Calculated properties

cubic ordered ZnTe0.75Se0.25 (space group P-43m), H interstitial, in the growth that favours it most
functional: r2SCAN+rVV10 with HSE06 band edges
formation energy (EF = Eg/2): 2.12 eV